First-principles data

tetragonal Pd₄Ni₅ in I4/mmm, no. 139; PBEsol+DMFT; electronic heat capacity coefficient γ: 183.51 mJ/(mol K²)
tetragonal Ta₂Co in I4/mcm, no. 140, ε = +3% along [110], all other strain components zero; PBEsol+DMFT; electronic heat capacity coefficient γ: 6.639 mJ/(mol K²)
cubic ScHfRhCo in F-43m, no. 216; PBEsol+DMFT; electronic heat capacity coefficient γ: 14.008 mJ/(mol K²)
trigonal CrW₃C₂N₂ in P3m1, no. 156; PBEsol+DMFT; electronic heat capacity coefficient γ: 7.192 mJ/(mol K²)
trigonal NbSnS₂Se₂ in P-3m1, no. 164; PBEsol+DMFT; electronic heat capacity coefficient γ: 7.632 mJ/(mol K²)
L12 TiPd₃ in Pm-3m, no. 221; PBEsol+DMFT; electronic heat capacity coefficient γ: 4.008 mJ/(mol K²)
tetragonal Mo₂Ag₂CuAl₃ in P4mm, no. 99; PBEsol+DMFT; electronic heat capacity coefficient γ: 8.488 mJ/(mol K²)
Ti3AuAl2 in P4/mmm; PBEsol+DMFT; electronic heat capacity coefficient γ: 18.900 mJ/(mol K²)
RuPd2PtGe2 in P-4m2; PBEsol+DMFT; electronic heat capacity coefficient γ: 10.770 mJ/(mol K²)
Hf3TiC2Si2 in P3m1; PBEsol+DMFT; electronic heat capacity coefficient γ: 7.368 mJ/(mol K²)
trigonal HfNbSnC in P-3m1, no. 164; PBEsol+DMFT; electronic heat capacity coefficient γ: 2.664 mJ/(mol K²)
tetragonal VPd in P4/mmm, no. 123; PBEsol+DMFT; electronic heat capacity coefficient γ: 6.950 mJ/(mol K²)
orthorhombic NbV₂Sb in Cmcm, no. 63; PBEsol+DMFT; electronic heat capacity coefficient γ: 10.128 mJ/(mol K²)
monoclinic Ti₅Cr₃C₂N₂ in C2, no. 5, fixed Ti₅Mo₃C₂N₂ cell; PBEsol+DMFT; electronic heat capacity coefficient γ: 65.22 mJ/(mol K²)
MgNi2Si2, (100) film, about 11 Å thick (on the ordered crystal's own axes), with In for the outermost Mg; PBEsol+DMFT; electronic heat capacity coefficient γ: 5.935 mJ/(mol K²)
Co4AgRu5 in P4/mmm, on the lattice of Co4AgAl5; PBEsol+DMFT; electronic heat capacity coefficient γ: 109.2 mJ/(mol K²)
orthorhombic LaCoSi₃ in Fmm2, no. 42; PBEsol+DMFT; electronic heat capacity coefficient γ: 5.015 mJ/(mol K²)
CoRhAs2 in P21/m; PBEsol+DMFT; electronic heat capacity coefficient γ: 8.140 mJ/(mol K²)
CaCuFeGe2 in I-4m2; PBEsol+DMFT (remark: not the ground state); electronic heat capacity coefficient γ: 31.175 mJ/(mol K²)
tetragonal RuCoCuAl in P4mm, no. 99, +1.5% shear, axes [001] and [110]; PBEsol+DMFT; electronic heat capacity coefficient γ: 19.096 mJ/(mol K²)
trigonal VTe₂ (vanadium ditelluride) in P-3m1, no. 164; PBEsol+DMFT; electronic heat capacity coefficient γ: 21.573 mJ/(mol K²)
orthorhombic ordered Ba₀.₅Sr₀.₅Ru₂GeAs₀.₅P₀.₅ in Amm2, no. 38; PBEsol+DMFT; electronic heat capacity coefficient γ: 5.205 mJ/(mol K²)
cubic CoV in Pm-3m, no. 221, uniaxial strain ∥ [110]: -0.5%; PBEsol+DMFT; electronic heat capacity coefficient γ: 25.38 mJ/(mol K²)
PdPt4 in C2/m; PBEsol+DMFT; electronic heat capacity coefficient γ: 23.635 mJ/(mol K²)